According to r2SCAN+U, NiK2O2 (I4/mmm) (temperature: 300) (remark: without scattering by spins) has a lattice thermal conductivity in its best direction at 300 K by the Boltzmann equation in r2SCAN+U of 4.59 W/(m K), a mean lattice thermal conductivity with one isotope of each element at 300 K by the Boltzmann equation in r2SCAN+U of 3.68 W/(m K), a lattice thermal conductivity along a at 300 K by the Boltzmann equation in r2SCAN+U of 3.17 W/(m K), a lattice thermal conductivity along b at 300 K by the Boltzmann equation in r2SCAN+U of 3.17 W/(m K) and a lattice thermal conductivity along c at 300 K by the Boltzmann equation in r2SCAN+U of 4.59 W/(m K).
At the r2SCAN+U level, CrBe2CuO4 (P-3m1) (temperature: 300) (remark: without scattering by spins) shows a lattice thermal conductivity in its best direction at 300 K by the Boltzmann equation in r2SCAN+U of 93.74 W/(m K), a mean lattice thermal conductivity with one isotope of each element at 300 K by the Boltzmann equation in r2SCAN+U of 83.34 W/(m K), a lattice thermal conductivity along a at 300 K by the Boltzmann equation in r2SCAN+U of 93.74 W/(m K), a lattice thermal conductivity along b at 300 K by the Boltzmann equation in r2SCAN+U of 93.74 W/(m K) and a lattice thermal conductivity along c at 300 K by the Boltzmann equation in r2SCAN+U of 51.49 W/(m K).
At the r2SCAN+U level, Ni2Ge3O8 (R-3m) (temperature: 300) (remark: without scattering by spins) shows a lattice thermal conductivity in its best direction at 300 K by the Boltzmann equation in r2SCAN+U of 17.86 W/(m K), a mean lattice thermal conductivity with one isotope of each element at 300 K by the Boltzmann equation in r2SCAN+U of 14.94 W/(m K), a lattice thermal conductivity along a at 300 K by the Boltzmann equation in r2SCAN+U of 17.86 W/(m K), a lattice thermal conductivity along b at 300 K by the Boltzmann equation in r2SCAN+U of 17.86 W/(m K) and a lattice thermal conductivity along c at 300 K by the Boltzmann equation in r2SCAN+U of 7.97 W/(m K).
At the r2SCAN+U level, Mn3NF3 (Pm-3m) (temperature: 300) (remark: without scattering by spins) shows a lattice thermal conductivity in its best direction at 300 K by the Boltzmann equation in r2SCAN+U of 6.10 W/(m K), a mean lattice thermal conductivity with one isotope of each element at 300 K by the Boltzmann equation in r2SCAN+U of 6.10 W/(m K), a lattice thermal conductivity along a at 300 K by the Boltzmann equation in r2SCAN+U of 6.10 W/(m K), a lattice thermal conductivity along b at 300 K by the Boltzmann equation in r2SCAN+U of 6.10 W/(m K) and a lattice thermal conductivity along c at 300 K by the Boltzmann equation in r2SCAN+U of 6.10 W/(m K).
According to r2SCAN+U, triclinic NiBiO3 (temperature: 300) (remark: without scattering by spins) has a lattice thermal conductivity in its best direction at 300 K by the Boltzmann equation in r2SCAN+U of 3.88 W/(m K), a mean lattice thermal conductivity with one isotope of each element at 300 K by the Boltzmann equation in r2SCAN+U of 3.22 W/(m K), a lattice thermal conductivity along a at 300 K by the Boltzmann equation in r2SCAN+U of 3.54 W/(m K), a lattice thermal conductivity along b at 300 K by the Boltzmann equation in r2SCAN+U of 2.97 W/(m K) and a lattice thermal conductivity along c at 300 K by the Boltzmann equation in r2SCAN+U of 3.11 W/(m K).